compound	symmetry	theory	mean atomic volume [A^3/atom]
ZrAuAl	P6̄m2	PET-OMAD-S (machine-learned potential)	18.2